Formula & Symmetry & Method & Calculated least direct gap [eV] \\
\hline
LaYTe$_{3}$ & Pnma, No. 62 & HSE06 & 0.68 \\